Calculated properties

We ran r²SCAN+rVV10 on ordered MgTe0.5Se0.5 (Cm, monoclinic) and found that its electron effective mass in a direction tilted 7 degrees from the perpendicular to the ab plane is 0.21 m0, its electron mass 7° off the a-axis is 0.22 m0 and its effective mass of electrons along the crystallographic b axis is 0.22 m0.
When Ca2HfO4 (Pbam) is calculated with r2SCAN meta-GGA, the electron mass parallel to the c-axis is 0.46 m0, the electron m* (∥ a) is 0.84 m0 and the effective mass of electrons along the crystallographic b axis is 1.2 m0.
We ran r2SCAN meta-GGA on CsLu2F7 (Cmmm) and found that its electron m* (∥ a) is 0.53 m0, its electron mass parallel to the c-axis is 0.54 m0 and its effective mass of electrons along the crystallographic b axis is 0.56 m0.
We ran r2SCAN meta-GGA on BiB2O5H (P31, trigonal) and found that its effective mass of electrons in the (001) plane is 1.9 m0 and its electron mass parallel to the c-axis is 0.92 m0.
We ran r²SCAN+rVV10 on dicesium neptunyl tetrachloride (Cs2NpO2Cl4) (C2/m, monoclinic) and found that its effective mass of electrons along the crystallographic b axis is 3.0 m0.
When TbPbRbCl6 (P-31c, trigonal) is calculated with r²SCAN+rVV10, the effective mass of electrons in the (001) plane is 3.0 m0 and the electron mass parallel to the c-axis is 3.1 m0.
When VCs3Cl7 (P4/mbm, tetragonal) is calculated with r²SCAN+U+rVV10, the effective mass of electrons in the (001) plane is 7.3 m0 and the electron mass parallel to the c-axis is 3.1 m0.
We ran r²SCAN+U on CrCaLi2O4 (I-42m, tetragonal) and found that its effective mass of electrons in the (001) plane is 15 m0.
We ran r²SCAN+rVV10 on LaCuTe2 (P21/c) and found that its effective mass of electrons at an angle of 13° to [101] is 0.35 m0, its effective mass of electrons along the crystallographic b axis is 0.45 m0 and its effective mass of electrons at an angle of 16° to [10−1] is 1.4 m0.
We ran r²SCAN+rVV10 on C14H18O4 (P21, monoclinic) and found that its effective mass of electrons along the crystallographic b axis is 3.5 m0, its me* (⊥ ab) is 4.6 m0 and its electron m* (∥ a) is 11 m0.